We ran DFT (PBEsol) on Pt3ZrSi3Ge in Pm, monoclinic and found that its volume of the conventional unit cell is 126.1 Å³ and its number of atoms in the cell is 8.

We ran PET-OMat-S (machine-learned potential) on GaMg in C2/m, monoclinic (remark: doubtful: it relaxed to a cell whose proportions differ from the given one's by over 8%) and found that its volume of the unit cell (8 atoms) is 156.7 Å³.

We ran r2SCAN meta-GGA on Ga4AgSc in Immm, orthorhombic and found that its unit cell volume is 209.6 Å³, its number of formula units Z is 2 and its volume per atom is 17.47 Å³.

When TaSi2N4 in P-6m2, hexagonal is calculated with r2SCAN meta-GGA, the conventional cell volume (7 atoms) is 82.04 Å³.

When cubic perovskite strontium metasilicate is calculated with AFQMC, the conventional cell volume (Z = 1) is 48.88 Å³ and the volume per atom is 9.776 Å³.

When VNa3Se3S in R3c, rhombohedral is calculated with r2SCAN+rVV10, the conventional cell volume (hexagonal axes, Z = 6) is 1132 Å³.

We ran HSE06 hybrid DFT on LuMgNO in Pmma, orthorhombic and found that its unit cell volume is 109.3 Å³ and its number of atoms in the cell is 8.

We ran r2SCAN meta-GGA on AuSbO4 in C2/c, monoclinic and found that its cell volume V is 397.9 Å³, its number of atoms in the cell is 24 and its volume per atom is 16.58 Å³.

When Au3Zr2Cd in P4/mmm, tetragonal is calculated with r2SCAN meta-GGA, the cell volume is 116.4 Å³ and the number of formula units Z is 1.

When SnGe3TeSe3 in Pm, monoclinic is calculated with DFT-LDA, the unit cell volume (8 atoms) is 192.0 Å³.

We ran HSE06 hybrid DFT on Ti2Mg2SrO7 in Cm, monoclinic and found that its unit cell volume (Z = 4) is 542.1 Å³.

When Ta4C2N in R-3m, rhombohedral is calculated with r2SCAN meta-GGA, the cell volume (hexagonal axes, 21 atoms) is 257.5 Å³.

We ran DFT (PBEsol) on Sn3Ge5 in P-43m, cubic and found that its conventional cell volume is 216.7 Å³ and its number of formula units Z is 1.

We ran r2SCAN+rVV10 on Ni2Ti2GeSi in Pmc21, orthorhombic and found that its unit cell volume (12 atoms) is 158.8 Å³.

When Mg2SeTe in P4/mmm, tetragonal is calculated with MS2, the volume of the conventional unit cell is 93.15 Å³, the number of formula units Z is 1 and the volume per atom is 23.29 Å³.

When double perovskite strontium zinc tungstate in P21/c, monoclinic is calculated with r2SCAN+rVV10, the unit cell volume is 247.4 Å³ and the number of atoms in the cell is 20.

When TaBaO3 in Pm-3m, cubic is calculated with DFT (PBEsol), the volume of the conventional unit cell (Z = 1) is 67.44 Å³ and the volume per atom is 13.49 Å³.

When In2GeS in Fdd2, orthorhombic is calculated with r2SCAN meta-GGA, the volume of the unit cell is 889.6 Å³ and the number of atoms in the cell is 32.

We ran DFT (PBE) on Cs3ZnBr5 in I4/mcm and found that its unit cell volume (Z = 4) is 1512 Å³.

When SrK4Se2F2 in P4/mmm, tetragonal is calculated with PBE+D3(BJ), the conventional cell volume is 324.2 Å³, the number of formula units Z is 1 and the volume per atom is 36.02 Å³.

When RaGd2Si3O10 in P21/m is calculated with r2SCAN meta-GGA, the unit cell volume is 451.2 Å³, the number of formula units Z is 2 and the volume per atom is 14.10 Å³.

When Sc5MgAl4 in P4/mmm is calculated with r2SCAN meta-GGA, the cell volume (10 atoms) is 198.8 Å³ and the volume per atom is 19.88 Å³.

When Li4C4Sb in P21/m, monoclinic is calculated with DFT (PBEsol), the unit cell volume (Z = 2) is 231.3 Å³.

When GaAlIn6Ba in P4mm, tetragonal is calculated with DFT (PBEsol), the volume of the conventional unit cell is 230.9 Å³ and the number of formula units Z is 1.